Calculated properties

Bi [C2/m] / DFT (PBEsol) / cell volume (4 atoms) 129.3 Å³ / volume per atom 32.32 Å³
Li3 Nb1 O4 [C2/m] / DFT (LDA) / cell volume (Z = 2) 142.7 Å³
Cu2MoO4 [Fddd] / r2SCANh / cell volume (Z = 8) 823.2 Å³
O4 Sb1 V1 [I4₁/a] / DFT (r2SCAN) / cell volume 286.2 Å³ / number of formula units Z 4
Fe2 Ga7 La3 [Cmmm] / DFT (PBE) / cell volume (24 atoms) 509.3 Å³
Ni1 Pt3 Si2 V2 [Pm] / DFT (PBE) / cell volume (8 atoms) 113.1 Å³
Ag1 S2 Sb1 [R3̄m] / DFT (LDA) / cell volume (hexagonal axes, Z = 3) 239.5 Å³
Bi3 La1 Mg3 [R3̄] / r2SCAN+rVV10 / cell volume (hexagonal axes, 42 atoms) 1353 Å³
YAu [Cmcm] / DFT (PBE) / cell volume (Z = 4) 193.2 Å³
orthorhombic PtSi [Pnma] / CHGNet 0.3.0 (machine-learned potential) / cell volume 124.4 Å³ / number of atoms in the cell 8
Ga3Al2P4N [R3m] / r2SCAN+rVV10 / cell volume (hexagonal axes) 553.4 Å³ / number of atoms in the cell 30
Au1 In2 Sb3 [Imm2] / DFT (r2SCAN) / cell volume (Z = 2) 396.7 Å³
Al3 Ga1 S6 [R3] / DFT (LDA) / cell volume (hexagonal axes) 509.4 Å³ / number of formula units Z 3
Pu2Pt2Ge [P4/mbm] / DFT (LDA) (remark: not the ground state) / cell volume (Z = 2) 198.7 Å³ / volume per atom 19.87 Å³
C2 Mo1 Nb1 [P4/mmm] / DFT (PBEsol) / cell volume (4 atoms) 42.30 Å³
H1 Ir1 O2 [Pmn2₁] / r2SCAN+U / cell volume (8 atoms) 67.52 Å³ / volume per atom 8.440 Å³
Zr6Cr3Ir2Pd [Cmmm] / r2SCAN+rVV10 / cell volume (24 atoms) 420.6 Å³
Cd2HgSe2Te [Imm2] / Stillinger-Weber (force field) / cell volume 356.6 Å³ / number of atoms in the cell 12
Ca3SnSe4 [Cmmm] / r2SCAN+rVV10 / cell volume (16 atoms) 421.9 Å³ / volume per atom 26.37 Å³
N3 Ti1 V1 Zr1 [P312] / PET-OMat-S (machine-learned potential) / cell volume 126.4 Å³ / number of atoms in the cell 12
Sr4LaMn5O13 [Pm] / PBE+U / cell volume (Z = 1) 301.5 Å³
Cu2PtCl6 [R-3] / r2SCAN+rVV10 / cell volume (hexagonal axes) 564.0 Å³ / number of formula units Z 3
As2 Mg1 Pd8 [Cm] / DFT (r2SCAN) / cell volume 342.3 Å³ / number of atoms in the cell 22
Bi2 P1 Zr6 [P6̄2m] / DFT (r2SCAN) / cell volume 199.1 Å³ / number of formula units Z 1